First-principles data

| Crystal | Space group | Theory | Result |
|---|---|---|---|
| Li5AmO6 | C2/m | DFT-r2SCAN | electron effective mass along a direction 5° from [101] 2.2 m₀; electron effective mass along a direction 5° from [10−1] 3.2 m₀; b-axis electron effective mass 6.1 m₀ |
| CsKTiSeS2 | C2/m | r²SCAN+rVV10 | b-axis electron effective mass 1.6 m₀; effective electron mass at 9° to the ab-plane normal 32 m₀ |
| KMn(SeO4)2 | P-1 | DFT-r2SCAN | electron effective mass along a direction 3° from [1−10] 10 m₀ |
| Rb4PtSi2O7 | P-1 | DFT-r2SCAN | electron effective mass along a direction 9° from [011] 1.2 m₀; CB effective mass me* at 10° from the a* direction 6.0 m₀ |
| KH4C2PO6 | P21 | DFT-r2SCAN | effective electron mass at 9° to the ab-plane normal 5.5 m₀; electron effective mass along a direction 9° from [100] 24 m₀; b-axis electron effective mass 28 m₀ |
| Ba4N2HI | R-3m | r²SCAN+rVV10 | mn* parallel to the (001) plane 0.68 m₀; me*[001] 1.0 m₀ |
| KTlI2 | R-3m | r²SCAN+rVV10 | mn* parallel to the (001) plane 0.34 m₀; me*[001] 1.2 m₀ |
| Cs2YScSe4 | P-3m1 | r²SCAN+rVV10 | mn* parallel to the (001) plane 0.60 m₀; me*[001] 0.94 m₀ |
| KCu2NbS4 | Ama2 | DFT-r2SCAN | electron effective mass along a 1.4 m₀; me*[001] 2.0 m₀; b-axis electron effective mass 26 m₀ |
| RbGdSe2 | R-3m | r²SCAN+rVV10 | mn* parallel to the (001) plane 0.59 m₀; me*[001] 0.79 m₀ |
| Cs2Sn2Ge2O7 | P-3m1 | DFT-r2SCAN | mn* parallel to the (001) plane 0.51 m₀; me*[001] 1.7 m₀ |
| C9H14BrN | P21 | r²SCAN+rVV10 | electron effective mass along a 1.1 m₀; b-axis electron effective mass 2.0 m₀ |